Simulation summary

Formula, Space group, System, Theory, Intrinsic (undoped) thermoelectric power at 600 K [μV K⁻¹]
Sr2CaMgSn2, P-4m2, temperature: 600, a constant relaxation time in r2SCAN with spin-orbit coupling, -4